First-principles data

TaWRh4Ni2 (space group Amm2) was studied in r2SCAN, where its unit cell volume (16 atoms) equals 216.0 Å³ and its volume per atom equals 13.50 Å³.